First-principles data

At the r²SCAN level, Ag₂Mg₃Ba in #191 shows a Ba 5d projected DOS at the Fermi level (states/eV per Ba atom) of 1.03 and an Ag 4d projected DOS at the Fermi level (states/eV per Ag atom) of 0.027.

At the r²SCAN level, Mn₈WTa₃ in #1 shows a Ta 5d projected DOS at the Fermi level (states/eV per Ta atom) of 0.87, a W 5d projected DOS at the Fermi level (states/eV per W atom) of 0.83 and a Mn 3d projected DOS at the Fermi level (states/eV per Mn atom) of 0.75.

According to r²SCAN, SnFe₂Sc₆ in #71 has a Sc 3d projected DOS at the Fermi level (states/eV per Sc atom) of 0.71, a Fe 3d projected DOS at the Fermi level (states/eV per Fe atom) of 0.54, a Sn 5s projected DOS at the Fermi level (states/eV per Sn atom) of 0.009 and a Sn 5p projected DOS at the Fermi level (states/eV per Sn atom) of 0.093.

According to r²SCAN, PtPdLaSb₂ in #129 has a La 5d projected DOS at the Fermi level (states/eV per La atom) of 0.34, a La 4f projected DOS at the Fermi level (states/eV per La atom) of 0.082, a Pd 4d projected DOS at the Fermi level (states/eV per Pd atom) of 0.19, a Pt 5d projected DOS at the Fermi level (states/eV per Pt atom) of 0.15, a Sb 5s projected DOS at the Fermi level (states/eV per Sb atom) of 0.023 and a Sb 5p projected DOS at the Fermi level (states/eV per Sb atom) of 0.23.

According to r²SCAN, AlTi₂Si₂ in #127 has a Ti 3d projected DOS at the Fermi level (states/eV per Ti atom) of 1.02, an Al 3p projected DOS at the Fermi level (states/eV per Al atom) of 0.12 and a Si 3p projected DOS at the Fermi level (states/eV per Si atom) of 0.087.

According to r²SCAN, Ga₂AuMg in #63 has an Au 5d projected DOS at the Fermi level (states/eV per Au atom) of 0.068, a Ga 4s projected DOS at the Fermi level (states/eV per Ga atom) of 0.065 and a Ga 4p projected DOS at the Fermi level (states/eV per Ga atom) of 0.31.

According to r²SCAN+rVV10, LaSbS in #129 has a La 5d projected DOS at the Fermi level (states/eV per La atom) of 0.034, a La 4f projected DOS at the Fermi level (states/eV per La atom) of 0.015, a Sb 5s projected DOS at the Fermi level (states/eV per Sb atom) of 0.031, a Sb 5p projected DOS at the Fermi level (states/eV per Sb atom) of 0.17 and a S 3p projected DOS at the Fermi level (states/eV per S atom) of 0.007.

According to r²SCAN, Ni4Ir2GaSi in P-4m2 has a Ni 3d projected DOS at the Fermi level (states/eV per Ni atom) of 1.18, an Ir 5d projected DOS at the Fermi level (states/eV per Ir atom) of 0.80, a Ga 4s projected DOS at the Fermi level (states/eV per Ga atom) of 0.029, a Ga 4p projected DOS at the Fermi level (states/eV per Ga atom) of 0.18 and a Si 3p projected DOS at the Fermi level (states/eV per Si atom) of 0.17.